Calculations on Li6CdGe3Te2Se4S4 (space group C2) with DFT-r2SCAN yield a volume of the conventional unit cell (40 atoms) of 956.0 Å³.
With DFT-HSE06, we obtain for IrSnTe4 (space group C2/m) a volume of the unit cell of 335.7 Å³, a number of atoms in the cell of 12 and a volume per atom of 27.97 Å³.